{"compound": "Cu2AlBS4", "space_group": "I-4", "system": "Be on B's site", "method": "r2SCAN with HSE06 band edges", "remark": "further charges may be stable", "number of unpaired electrons (q = 0)": 1, "number of unpaired electrons (q = -1)": 0.00}
{"compound": "okayamalite (Ca2SiB2O7)", "system": "B_Si defect", "method": "r2SCAN with HSE06 band edges", "remark": "further charges may be stable", "number of unpaired electrons (q = 0)": 1, "number of unpaired electrons (q = -1)": 0.00}
{"compound": "MgAl2Se4", "space_group": "R-3m", "system": "V_Al defect", "method": "r2SCAN+rVV10 with HSE06 band edges", "remark": "further charges may be stable", "number of unpaired electrons (q = +1)": 0.00, "number of unpaired electrons (q = -1)": 0.00, "number of unpaired electrons (q = -2)": 1, "number of unpaired electrons (q = -3)": 0.00}
{"compound": "scheelite-type barium molybdate(VI)", "system": "Ba_i defect", "method": "r2SCAN with HSE06 band edges", "remark": "further charges may be stable", "number of unpaired electrons (q = +2)": 0.00, "number of unpaired electrons (q = +1)": 1, "number of unpaired electrons (q = 0)": 0.00}
{"compound": "TiSn3O8", "space_group": "Immm", "system": "Sn_i defect", "method": "r2SCAN with HSE06 band edges", "remark": "further charges may be stable", "number of unpaired electrons (q = +4)": 0.00, "number of unpaired electrons (q = +3)": 1, "number of unpaired electrons (q = +2)": 0.00}
{"compound": "Aurivillius-phase SrBi2Ta2O9", "space_group": "Cmc21", "system": "Bi vacancy", "method": "r2SCAN with HSE06 band edges", "remark": "further charges may be stable", "number of unpaired electrons (q = +2)": 1, "number of unpaired electrons (q = +1)": 2, "number of unpaired electrons (q = -3)": 0.00}
{"compound": "C17H17ClN2O3", "space_group": "P-1", "system": "V_Cl defect", "method": "r2SCAN+rVV10 with HSE06 band edges", "remark": "Its formation energy is below zero at every Fermi level, so either the crystal takes up this defect in bulk, or a competing phase that would limit it isn't listed", "number of unpaired electrons (q = 0)": 1, "number of unpaired electrons (q = -1)": 0.00}
{"compound": "scandium(III) fluoride (ScF3)", "space_group": "Pm-3m", "system": "Hf_Sc defect", "method": "r2SCAN with HSE06 band edges", "remark": "further charges may be stable", "number of unpaired electrons (q = +1)": 0.00, "number of unpaired electrons (q = 0)": 1}
{"compound": "YCuW2O8", "space_group": "P-1", "system": "Mg_Y defect", "method": "r2SCAN with HSE06 band edges", "remark": "further charges may be stable", "number of unpaired electrons (q = 0)": 1, "number of unpaired electrons (q = -1)": 0.00}
{"compound": "molybdic anhydride-II", "system": "Cl_O defect, Wyckoff 2e, x = 0.23, y = 0.25, z = 0.45", "method": "r2SCAN+rVV10 with HSE06 band edges", "remark": "further charges may be stable", "number of unpaired electrons (q = +1)": 0.00, "number of unpaired electrons (q = 0)": 1}
{"compound": "Sr3WN4", "space_group": "Pmn21", "system": "Li_Sr defect, 2a site at (0, 0.14, 0)", "method": "r2SCAN with HSE06 band edges", "remark": "further charges may be stable", "number of unpaired electrons (q = 0)": 1, "number of unpaired electrons (q = -1)": 0.00}
{"compound": "monoclinic ZrO2", "space_group": "P21/c", "system": "C on O's site, site 4e at 0.05 0.76 0.02", "method": "r2SCAN with HSE06 band edges", "number of unpaired electrons (q = +4)": 0.00, "number of unpaired electrons (q = +3)": 1, "number of unpaired electrons (q = +2)": 0.00, "number of unpaired electrons (q = +1)": 1, "number of unpaired electrons (q = -1)": 1, "number of unpaired electrons (q = -2)": 0.00}
{"compound": "zirconium disulphide (ZrS2)", "space_group": "R-3m", "system": "Nb_Zr defect", "method": "r2SCAN+rVV10 with HSE06 band edges", "number of unpaired electrons (q = +1)": 0.00, "number of unpaired electrons (q = 0)": 1, "number of unpaired electrons (q = -1)": 2}
{"compound": "Wadsley–Roth Nb9O21(PO4)", "space_group": "I-4", "system": "W_Nb defect, 2a site at (0, 0, 0)", "method": "r2SCAN with HSE06 band edges", "remark": "By its imaginary polar vibration the perfect crystal would distort at 0 K, and these numbers are for the undistorted form", "number of unpaired electrons (q = +1)": 0.00, "number of unpaired electrons (q = 0)": 1}
{"compound": "ordered Zr0.75Ti0.25O2", "space_group": "I-42m", "system": "Ti_Zr defect, Wyckoff 4d, x = 0, y = 0.5, z = 0.25", "method": "r2SCAN with HSE06 band edges", "remark": "further charges may be stable", "number of unpaired electrons (q = +3)": 1, "number of unpaired electrons (q = +2)": 0.00, "number of unpaired electrons (q = 0)": 0.00, "number of unpaired electrons (q = -1)": 1}
{"compound": "cristobalite-type BPO4", "space_group": "I-4", "system": "O vacancy", "method": "r2SCAN with HSE06 band edges", "remark": "further charges may be stable", "number of unpaired electrons (q = +2)": 0.00, "number of unpaired electrons (q = +1)": 1, "number of unpaired electrons (q = 0)": 0.00}
{"compound": "27R-SiC", "space_group": "R3m", "system": "C vacancy, site 3a at 0 0 0.25", "method": "r2SCAN with HSE06 band edges", "number of unpaired electrons (q = +2)": 0.00, "number of unpaired electrons (q = +1)": 1, "number of unpaired electrons (q = 0)": 0.00, "number of unpaired electrons (q = -1)": 1, "number of unpaired electrons (q = -2)": 0.00}
{"compound": "2H-tungsten(IV) selenide", "system": "P_i defect", "method": "r2SCAN+rVV10 with HSE06 band edges", "number of unpaired electrons (q = +1)": 0.00, "number of unpaired electrons (q = 0)": 1, "number of unpaired electrons (q = -1)": 0.00}
{"compound": "palladium monoselenide (PdSe)", "space_group": "P42/mbc", "system": "V_Pd defect, Wyckoff position 8h (0.23, 0.36, 0)", "method": "r2SCAN with HSE06 band edges", "number of unpaired electrons (q = -1)": 1}
{"compound": "ordered SrSe0.75S0.25", "space_group": "R-3m", "system": "V_Sr defect, 6c (0, 0, 0.13)", "method": "r2SCAN+rVV10 with HSE06 band edges", "number of unpaired electrons (q = -1)": 1, "number of unpaired electrons (q = -2)": 0.00}
{"compound": "Y3Au3Bi4", "space_group": "I-43d", "system": "Y_i defect", "method": "r2SCAN+rVV10 with HSE06 band edges", "remark": "further charges may be stable", "number of unpaired electrons (q = +3)": 0.00, "number of unpaired electrons (q = +2)": 1}
{"compound": "silicon(IV) oxide (SiO2)", "space_group": "I-42d", "system": "N_O defect", "method": "r2SCAN with HSE06 band edges", "number of unpaired electrons (q = +1)": 2, "number of unpaired electrons (q = 0)": 1, "number of unpaired electrons (q = -1)": 0.00}
{"compound": "NaCuTiS3", "space_group": "Pnma", "system": "Al_Ti defect", "method": "r2SCAN with HSE06 band edges", "remark": "further charges may be stable", "number of unpaired electrons (q = 0)": 1, "number of unpaired electrons (q = -1)": 0.00}
{"compound": "Tl3BSe3", "space_group": "P21/m", "system": "B_i defect", "method": "r2SCAN+rVV10 with HSE06 band edges", "remark": "further charges may be stable", "number of unpaired electrons (q = +1)": 0.00, "number of unpaired electrons (q = 0)": 1, "number of unpaired electrons (q = -1)": 0.00}
{"compound": "Sr2MgTeO6", "space_group": "C2/m", "system": "Sb on Te's site", "method": "r2SCAN with HSE06 band edges", "remark": "further charges may be stable", "number of unpaired electrons (q = 0)": 1, "number of unpaired electrons (q = -1)": 0.00}
{"compound": "SrB2S4", "space_group": "P21/c", "system": "B vacancy, site 4e at 0.47 0.58 0.57", "method": "r2SCAN with HSE06 band edges", "remark": "further charges may be stable", "number of unpaired electrons (q = +1)": 0.00, "number of unpaired electrons (q = -1)": 0.00, "number of unpaired electrons (q = -2)": 1, "number of unpaired electrons (q = -3)": 0.00}
{"compound": "Ga5As3Se3", "space_group": "Pmm2", "system": "N_Se defect, Wyckoff position 2h (0.5, 0.35, 0.28)", "method": "r2SCAN+rVV10 with HSE06 band edges", "remark": "further charges may be stable", "number of unpaired electrons (q = 0)": 1, "number of unpaired electrons (q = -1)": 0.00}
{"compound": "strontium yttrium tantalate (Sr2YTaO6)", "space_group": "P21/c", "system": "F_O defect, Wyckoff 4e, x = 0.18, y = 0.02, z = 0.27", "method": "r2SCAN with HSE06 band edges", "remark": "further charges may be stable", "number of unpaired electrons (q = +1)": 0.00, "number of unpaired electrons (q = 0)": 1}
{"compound": "Ba2HfTiO6", "space_group": "P4mm", "system": "Al on Ti's site", "method": "r2SCAN with HSE06 band edges", "number of unpaired electrons (q = +1)": 0.00, "number of unpaired electrons (q = 0)": 1, "number of unpaired electrons (q = -1)": 0.00}
{"compound": "Sr6Pd5O15", "space_group": "C2", "system": "V_O defect, 4c (0.14, 0.85, 0.85)", "method": "r2SCAN with HSE06 band edges", "number of unpaired electrons (q = +2)": 0.00, "number of unpaired electrons (q = +1)": 1, "number of unpaired electrons (q = 0)": 0.00, "number of unpaired electrons (q = -1)": 1, "number of unpaired electrons (q = -2)": 0.00}
{"compound": "KErO2", "space_group": "R-3m", "system": "Ba on K's site", "method": "r2SCAN with HSE06 band edges", "remark": "further charges may be stable", "number of unpaired electrons (q = +1)": 0.00, "number of unpaired electrons (q = 0)": 1}
{"compound": "Zr5Ti7O24", "space_group": "Pc", "system": "V on Zr's site, site 2a at 0 0.08 0", "method": "r2SCAN with HSE06 band edges", "remark": "further charges may be stable; Its formation energy is below zero at every Fermi level, so either the crystal takes up this defect in bulk, or a competing phase that would limit it isn't listed", "number of unpaired electrons (q = +1)": 0.00, "number of unpaired electrons (q = 0)": 1, "number of unpaired electrons (q = -1)": 2, "number of unpaired electrons (q = -2)": 3}